| Compound | Symmetry | Theory | Result |
|---|---|---|---|
| AgInTe$_2$ chalcopyrite | - | HSE06+D3 | volume of the conventional unit cell (16 atoms) 517.1 Å³ |
| Au1 Nb1 Sc1 Ti1 | P4mm, no. 99 | hybrid DFT (HSE06) | unit-cell volume 73.41 Å³; number of atoms in the cell 4 |
| Ga1 Hf2 N1 | P6$_3$/mmc, no. 194 | DFT-PBEsol | volume of the conventional unit cell (8 atoms) 121.0 Å³; volume per atom 15.12 Å³ |
| Ba1 Ge2 O6 Zn1 | R$\bar{3}$, no. 148 | DFT (r2SCAN) | unit cell volume (hexagonal axes) 424.6 Å³; number of atoms in the cell 30; volume per atom 14.15 Å³ |